Calculated properties

Co$_3$S$_4$ (cobalt(II,III) sulfide) (Fd-3m, No. 227) | PET-OMat-S (machine-learned potential) | conventional cell volume 800.7 Å³ | number of atoms in the cell 56
Pb$_4$HfNbTi$_2$O$_{12}$ (Amm2, No. 38) | DFT-r2SCAN | conventional cell volume 533.6 Å³ | number of atoms in the cell 40